Simulation summary

HfO6V2 (space group Pbcn, #60), bands: r2scan, kelvin: 600 | r2SCAN+DMFT on the frontier bands at 600 K, paramagnetic | frontier-band DMFT gap in the paramagnetic phase: 1.52 eV | frontier-band DMFT long-time local moment: 1 Bohr magnetons